DFT results

At the MACE-MPA-0 (machine-learned potential) level, hexagonal TiFeGe (P6₃/mmc, No. 194) shows a cell volume V (6 atoms) of 82.44 Å³.
According to r²SCAN, monoclinic NaNbB₂O₆ (C2/c, No. 15) has a cell volume V of 376.0 Å³, a number of formula units Z of 4 and a volume per atom of 9.400 Å³.
According to LDA, tetragonal Sc₃Cu₂Zn (P4/mmm, No. 123) has a cell volume V of 97.72 Å³ and a number of formula units Z of 1.
At the PBEsol level, monoclinic RbKAgAs (P2₁/m, No. 11) shows a cell volume V (8 atoms) of 243.9 Å³.
According to PBEsol, orthorhombic Ga₂Al₂As₃Bi (Cmm2, No. 35) has a cell volume V of 397.6 Å³ and a number of atoms in the cell of 16.
At the r2SCAN+SOC level, ZnSbTe (Pmn21) shows a cell volume V (Z = 2) of 160.8 Å³.
According to HSE06, rhombohedral SrMgZn₂ (R-3m, No. 166) has a cell volume V (hexagonal axes, 12 atoms) of 315.3 Å³.
At the PBEsol level, monoclinic Sr₂TiZrO₆ (C2/m, No. 12) shows a cell volume V of 254.5 Å³ and a number of formula units Z of 2.
According to r²SCAN, Cd4Se3S (Pmn21) has a cell volume V of 447.2 Å³ and a number of formula units Z of 2.
At the PBEsol level, monoclinic Ca₂Ti₂SnO₈ (C2/m, No. 12) shows a cell volume V of 332.2 Å³, a number of atoms in the cell of 26 and a volume per atom of 12.78 Å³.
At the r²SCAN level, Co2TaGa (Fm-3m) shows a cell volume V of 206.6 Å³ and a number of formula units Z of 4.
At the WC level, fluorite-type SrF₂ shows a cell volume V (12 atoms) of 192.3 Å³ and a volume per atom of 16.03 Å³.
At the r2SCAN+U level, hexagonal SrFe₁₂O₁₉ (P6₃/mmc, No. 194) shows a cell volume V of 695.0 Å³ and a number of formula units Z of 2.
At the HSE06 level, tetragonal Li₂ZnSiSe₄ (I-4, No. 82) shows a cell volume V (Z = 2) of 365.4 Å³ and a volume per atom of 22.84 Å³.
According to PBEsol, trigonal AgCuAl (P3m1, No. 156) has a cell volume V of 43.79 Å³ and a number of atoms in the cell of 3.
According to r²SCAN, cubic LiTaO₃ (Pm-3m, No. 221) has a cell volume V of 60.93 Å³ and a number of atoms in the cell of 5.